crystal & symmetry & theory & molar heat capacity at constant volume at 50 K [J/(mol K)] & molar heat capacity at constant volume at 100 K [J/(mol K)] & molar heat capacity at constant volume at 200 K [J/(mol K)] & molar heat capacity at constant volume at 298 K [J/(mol K)] & molar heat capacity at constant volume at 600 K [J/(mol K)] & molar heat capacity at constant volume at 1000 K [J/(mol K)] & lab value \\
\hline
PbO₂ & Pnma & r2SCAN & 12.9 & 27.9 & 50.4 & 61.2 & 70.8 & 73.2 & PbO2 (P42/mnm): heat capacity = 64.64 J/(mol K) (298 K) \\
Li₂MnO₂ & P3̄m1 & r²SCAN+U & 8.0 & 29.5 & 71.0 & 94.0 & 115.5 & 121.0 & - \\